Calculated properties

PBEsol+DMFT run on Sr2IrRhIn4 (space group Amm2, no. 38) finished: Sommerfeld coefficient = 10.520 mJ/(mol K²)
PBEsol+DMFT run on CoPtNi (space group Imm2, no. 44) finished: Sommerfeld coefficient = 51.96 mJ/(mol K²)
PBEsol+DMFT run on NiTl6 (space group P4/mmm, no. 123) finished: Sommerfeld coefficient = 12.369 mJ/(mol K²)
PBEsol+DMFT run on TaCo4Ga3 (space group I4/mmm, no. 139), (100) surface plane, 4.1 Å film finished: Sommerfeld coefficient = 27.600 mJ/(mol K²)
PBEsol+DMFT run on NbNi4 (space group R-3m, no. 166) finished: Sommerfeld coefficient = 54.15 mJ/(mol K²)
PBEsol+DMFT run on V2CSb (space group P63/mmc, no. 194) finished: Sommerfeld coefficient = 13.308 mJ/(mol K²)
PBEsol+DMFT run on TiNbCo2Pt2Al2 (space group C222, no. 21) finished: Sommerfeld coefficient = 33.184 mJ/(mol K²)
PBEsol+DMFT run on NbCdGa2 (space group P4/mmm, no. 123) finished: Sommerfeld coefficient = 6.824 mJ/(mol K²)
PBEsol+DMFT run on TaFe (space group Pm-3m), (110) surface, 10.7 Å film finished: Sommerfeld coefficient = 7.786 mJ/(mol K²)
PBEsol+DMFT run on CoInNi4 (space group Pm, no. 6) finished: Sommerfeld coefficient = 92.82 mJ/(mol K²)
PBEsol+DMFT run on MgTiCdGa (space group Pmmm) finished: Sommerfeld coefficient = 5.980 mJ/(mol K²)
PBEsol+DMFT run on MnCoAl4 (space group P4/mmm) finished: Sommerfeld coefficient = 35.400 mJ/(mol K²)